Computed values

crystal & symmetry & system & theory & remark & result \\
\hline
La$_3$Co$_{13}$B$_2$ & P6/mmm, No. 191 & - & r2SCAN meta-GGA & - & ρλ figure of merit along the worst transport axis 19.0 ×10⁻¹⁶ Ω m²; spin polarization of the current 50 % \\
Cs$_4$ZnSb$_2$ & R$\bar{3}$m, No. 166 & - & DFT (PBEsol) & doubtful & mean electronic dielectric constant ε$_∞$ 5.420; average lattice thermal conductivity at 300 K 0.496 W m-1 K-1; κ$_L$ (⊥ c, 300 K) 0.528 W m-1 K-1; c-axis lattice thermal conductivity at 300 K 0.431 W m-1 K-1; direction-averaged lattice contribution to the thermal conductivity at 300 K with every element isotopically pure 0.495 W m-1 K-1; directionally averaged long-wavelength refractive index 2.328 \\
LiMnIn$_4$Se$_8$ & R3m, No. 160 & - & r2SCAN+rVV10 & - & saturation magnetization 0.13 T; Fermi-level spin polarization 100 % \\
Rb$_2$SrI$_3$Br & Immm, No. 71 & - & r2SCAN shifted to the HSE06 gap + spin-orbit coupling & - & refractive index at 589 nm for light polarized along a 1.74; refractive index n along [010] at λ = 589 nm 1.76; real part of the refractive index for E ∥ c at 589 nm 1.77 \\
Ge$_4$Se$_3$S & P$\bar{1}$, No. 2 & electrons in the conduction band & r2SCAN + spin-orbit coupling & The undoped crystal's own electrons and holes change the coefficient by 10 μV/K or more up to 10¹⁸ per cm³ at 900 K, and the second set's often at heavier doping and lower temperature too. Those values hang on the gap, and on giving electrons and holes the same relaxation time. r2SCAN usually makes a gap too narrow. HSE06 gives these bands a gap of 1.43 eV & 300 K Seebeck coefficient when doped to 1e+18 carriers per cubic centimeter -465 μV/K; 300 K Seebeck coefficient when doped to 1e+19 carriers per cubic centimeter -277 μV/K; 300 K Seebeck coefficient when doped to 1e+20 carriers per cubic centimeter -151 μV/K; 300 K Seebeck coefficient when doped to 1e+21 carriers per cubic centimeter -44 μV/K \\
C$_8$H$_{13}$CuN$_5$O$_7$ & P$\bar{1}$, No. 2 & - & HSE06 hybrid DFT & - & calculated VBM–CBM gap 3.7 eV \\
Zr8Si & I4/mmm & - & r2SCAN meta-GGA & - & ħω_p (intraband, unscreened) 3.06 eV; minimum unscreened plasma energy over polarizations 3.00 eV; lowest-energy plasmon 16.59 eV; localized surface plasmon resonance quality factor −ε$_1$/ε$_2$ at 633 nm 0.32; solar absorptivity of the opaque material 36 %; fraction of daylight transmitted by a 10-nm-thick film 22 % \\
SrPdScSe3 & Cmcm & - & HSE06 hybrid DFT & - & calculated VBM–CBM gap 0.0 eV \\
Ca$_2$Bi$_2$O$_7$ & Fd$\bar{3}$m, No. 227 & - & r2SCAN meta-GGA & - & bulk modulus B$_0$ 119 GPa \\
Ba$_2$AgGa$_3$ & Fmmm, No. 69 & - & r2SCAN meta-GGA & - & bulk modulus B$_0$ 39 GPa \\
SrB$_2$S$_4$ & P2$_1$/c, No. 14 & T = 600 K & r2SCAN meta-GGA & - & cubic-to-harmonic force ratio in percent at classical thermal displacements 21; percentage contribution of four-phonon processes to the scattering of heat-carrying phonons 14; percentage contribution of tunneling to thermal conductivity 30 \\
MgSc2O4 & Fd-3m & - & r2SCAN meta-GGA & - & net magnetic moment μ 0.0 μB per atom \\
Sr3FeSn2O9 & P-3m1 & - & r2SCAN+U & - & ρ$_{calc}$ 6.07 g/cm3 \\
In$_2$VO$_5$ & Pna2$_1$, No. 33 & T = 600 K & r2SCAN+U & - & grain-interior phonon thermal conductivity parallel to a at 100 nm grain size 2.3 W m-1 K-1; b-axis lattice thermal conductivity of a single 100 nm grain 2.0 W m-1 K-1; c-axis κ$_{ph}$ within one 100 nm crystallite 2.8 W m-1 K-1 \\
PdIr$_2$F$_9$ & P321, No. 150 & - & r2SCAN meta-GGA & - & Pugh's ratio B/G 1.56; longitudinal acoustic velocity 3.18 km s⁻¹; transverse elastic wave velocity v$_t$ 1.87 km s⁻¹; average acoustic velocity 2.07 km s⁻¹; T$_{Debye}$ 258 K; minimal lattice thermal conductivity (k$_{min}$) 0.67 W m-1 K-1 \\
Cu$_2$CdGeSe$_2$Te$_2$ & Fmm2, No. 42 & - & DFT (PBEsol) & - & mean density of states in a window of roughly ±0.2 eV centred on E$_F$ 0.068 states/eV per atom; Voigt–Reuss–Hill shear modulus 22.20 GPa; E$_{Hill}$ 59.19 GPa; Poisson's ratio (Voigt–Reuss–Hill average) 0.333; longitudinal sound speed in the polycrystalline material 3.852 km s⁻¹; polycrystalline shear wave velocity 1.928 km s⁻¹ \\
Co$_7$Ir & Fm$\bar{3}$m, No. 225 & - & r2SCAN meta-GGA & - & Im ε$_{inter}$ at ħω = 0.5 eV 57; Im ε$_{inter}$ at ħω = 0.75 eV 46; Im ε$_{inter}$ at ħω = 1 eV 46; Im ε$_{inter}$ at ħω = 1.25 eV 36; Im ε$_{inter}$ at ħω = 1.5 eV 32; Im ε$_{inter}$ at ħω = 2 eV 24 \\
RbCu$_4$Se$_3$ & P4/mmm, No. 123 & - & r2SCAN meta-GGA & - & Im ε$_{inter}$ at ħω = 3 eV 2.8; Im ε$_{inter}$ at ħω = 5 eV 7.2 \\
D022-TiGa3 & I4/mmm & - & r2SCAN meta-GGA & - & unscreened plasma frequency 4.8 eV; v$_F$,rms 0.65 ×10⁶ m/s; spin-summed density of states at the Fermi energy 0.32 per eV per atom; λ$_e$-ph 0.23; transport electron-phonon coupling constant 0.25; median phonon energy weighted by α_tr²F(ω)/ω 19 meV \\
Cd$_5$(BO$_3$)$_3$F & Cm, No. 8 & - & r2SCAN shifted to the HSE06 gap & - & long-wavelength refractive index 1.80; ion-clamped dielectric constant 3.24; index of refraction n for 589 nm light 1.83; Δn (long-wavelength limit) 0.055; 589 nm birefringence 0.061; ν$_d$ 41 \\
C$_7$H$_6$HgI$_2$N$_2$ & P2$_1$/c, No. 14 & - & r2SCAN+rVV10 & - & C$_{44}$ 4.6 GPa; C$_{55}$ 3.3 GPa; C$_{66}$ 6.3 GPa; C$_{15}$ 0.3 GPa; C$_{25}$ 2.8 GPa; C$_{35}$ -2.4 GPa \\
glassy (SiO$_2$)$_{0.652}$(SrO)$_{0.171}$(Al$_2$O$_3$)$_{0.07}$(CaO)$_{0.107}$ & - & - & r2SCAN+rVV10 & a learned potential made the glass & volumetric mass density 2.856 g/cm3; Young modulus 68.963 GPa; ⟨CN_cation⟩ 4.681; avg. bond length 1.971 Å; formation energy per atom -3.130 eV per atom \\
RhZn$_6$ & Fm$\bar{3}$m, No. 225 & - & r2SCAN meta-GGA & - & Im ε$_{inter}$ at ħω = 0.5 eV 90; Im ε$_{inter}$ at ħω = 0.75 eV 80; Im ε$_{inter}$ at ħω = 1 eV 39; Im ε$_{inter}$ at ħω = 1.25 eV 23; Im ε$_{inter}$ at ħω = 1.5 eV 12; Im ε$_{inter}$ at ħω = 2 eV 19 \\
Cs$_2$K$_2$HgSb$_2$ & R$\bar{3}$m, No. 166 & - & PET-OMAD-S (machine-learned potential) & - & lowest ω$_{opt}$(Γ) (< 0 if imaginary) -32.61 cm-1 \\
Zr3Ga3Al & C2/m & - & r2SCAN meta-GGA & - & reflectivity at 450 nm 45 %; reflectivity at 550 nm 47 %; reflectivity at 633 nm 48 %; reflectivity at 650 nm 49 % \\
Mg$_2$InVN$_4$ & Pmn2$_1$, No. 31 & electrons in the conduction band & r2SCAN + spin-orbit coupling & - & maximum PF/τ at 300 K 21 ×10¹⁰ W/(m K² s); maximum PF/τ at 600 K 32 ×10¹⁰ W/(m K² s); maximum PF/τ at 900 K 34 ×10¹⁰ W/(m K² s) \\
Sr2MgTeO6 & C2/m & Mg on Sr's site, in the growth that favours it most & r2SCAN with HSE06 band edges & - & energy of formation for net charge +2 with the electron chemical potential at the VBM 0.97 eV; energy of formation for net charge +1 with the electron chemical potential at the VBM 0.83 eV; energy of formation for net charge 0 with the electron chemical potential at the VBM 1.58 eV; energy of formation for net charge -1 with the electron chemical potential at the VBM 6.21 eV; energy of formation for net charge -2 with the electron chemical potential at the VBM 10.47 eV \\
SrGeRuO$_5$ & C2/c, No. 15 & T = 600 K & r2SCAN meta-GGA & - & grain-interior phonon thermal conductivity parallel to a at 100 nm grain size 2.5 W m-1 K-1; b-axis lattice thermal conductivity of a single 100 nm grain 2.1 W m-1 K-1; c-axis κ$_{ph}$ within one 100 nm crystallite 2.3 W m-1 K-1 \\
CsK$_2$FeH$_6$ & I4/mmm, No. 139 & - & r2SCAN meta-GGA & - & Bader partial charge averaged over Cs sites 0.77 e; Bader partial charge averaged over K sites 0.80 e; Bader partial charge averaged over Fe sites 0.70 e; Bader partial charge averaged over H sites -0.51 e \\
Ag$_2$Zr(SeO$_3$)$_2$F$_2$ & Cmce, No. 64 & zirconium-site aluminum (AlZr) & r2SCAN with HSE06 band edges & further charges may be stable & (0/-1) charge transition level above the VBM 1.17 eV; (0/-1) charge transition level below the CBM 2.58 eV \\
MoPdZn$_2$ & P4/mmm, No. 123 & - & DFT (PBEsol) & - & elastic-constant Debye temperature T$_D$ 345.8 K \\
Ta$_4$Nb$_5$Rh & P4/mmm, No. 123 & - & r2SCAN meta-GGA & - & calculated VBM–CBM gap 0.0 eV \\